Calculated properties

- Ti2AgAu [P4mm]: r2SCAN meta-GGA total magnetic moment per atom 0.00 μ_B/atom
- Rb₆PuO₆ [R3̄]: r2SCAN meta-GGA total magnetic moment per atom 0.15 μ_B/atom